Calculated properties

r2SCAN+U run on sodium titanium fluoride (Na2TiF5) (P2_1/c) finished: total magnetic moment per atom = 0.12 μB per atom
HSE06 + SOC run on Cd3TeO6 (R-3), electrons finished: peak thermoelectric power factor per relaxation time at 300 K = 2.1 ×10¹⁰ W/(m K² s), peak thermoelectric power factor per relaxation time at 600 K = 5.8 ×10¹⁰ W/(m K² s), peak thermoelectric power factor per relaxation time at 900 K = 11 ×10¹⁰ W/(m K² s)
DFT-r2SCAN run on intermetallic Ba4Ag2Zn (I4/mmm) finished: zz component of the Ba electric-field-gradient tensor in its principal axis system = 5.16 ×10²¹ V/m², EFG asymmetry parameter η at the Ba site = 0.21, magnitude of the Ba quadrupole coupling constant = 29.4 MHz, highest Ba NQR frequency = 14.8 MHz, zz component of the Ag electric-field-gradient tensor in its principal axis system = -2.21 ×10²¹ V/m², EFG asymmetry parameter η at the Ag site = 0.44
r2SCAN+rVV10 run on intermetallic TiWNiCu (Pm) (remark: doubtful: it includes the strain energy of another functional's geometry) finished: formation energy = -0.02 eV per atom
r2SCAN+rVV10 run on barium gallium antimonide (Ba3GaSb) (C2/m) finished: density of states at the Fermi level with spin-orbit coupling = 0.18 per eV per atom
DFT-r2SCAN run on intermetallic Sc2Zn15Al2 (R-3m) finished: imaginary part of the interband dielectric function at 3 eV = 26, imaginary part of the interband dielectric function at 5 eV = 4.9
r2SCAN+rVV10 run on thallium tin sulfide (Tl4Sn5S12) (P-1) finished: S 3p orbital occupancy per atom = 4.6, DOS-weighted average of E − E_VBM over occupied S 3p states = -2.11 eV
DFT-PBEsol run on A15 Ti3Au finished: density of states within about 0.2 eV of the Fermi energy = 0.941 states/eV per atom, G_Hill = 80.05 GPa, E_Hill = 204.5 GPa, C11 = 281.6 GPa, C12 = 88.66 GPa, C44 = 70.65 GPa